Crystal & Symmetry & Case & Functional & Remark & γ$_{surf}$ [J/m²] \\
\hline
tetragonal lanthanum palladium silicide LaPd$_3$Si & P4/nmm & (100) surface plane & r²SCAN & - & 1.35 \\
triclinic CuZr$_3$(P$_2$O$_7$)$_4$ & P1 & (001) surface plane & r²SCAN & - & 0.63 \\
Nb2In & I4/mmm & (103) surface & r²SCAN & - & 1.82 \\
TiVMoCo & P4mm & (110) surface, 8.5 Å film & MACE-MPA-0 (machine-learned potential) & - & 2.31 \\
orthorhombic Sc$_2$BO & Cmcm & (111) surface plane & r²SCAN & - & 1.44 \\
tetragonal Zr$_4$CN & I4$_1$md & (110) surface plane, slab thickness = 5.4 Å & r²SCAN & - & 2.33 \\
tetragonal Pb$_8$Zr$_4$Ti$_3$GeO$_{24}$ & I4mm & (001) surface plane & r²SCAN & may be polar & 0.97 \\
cubic intermetallic TaNiGa & F$\bar{4}$3m & (110) surface plane, TaNiGa termination above TaNiGa & r²SCAN & - & 2.79 \\
orthorhombic NiGeO$_3$ & Pmma & (201) surface plane, O termination above O and O & r2SCAN+U & - & 0.51 \\
orthorhombic strontium stannate & Pnma & (010) surface plane & r²SCAN & - & 1.42 \\
BaLa3Y2ScHfO12 & P21 & (010) surface & r²SCAN & - & 1.21 \\
orthorhombic magnesium indium tin nitride MgIn$_2$SnN$_4$ & Pmn2$_1$ & (210) surface plane & r²SCAN & - & 1.59 \\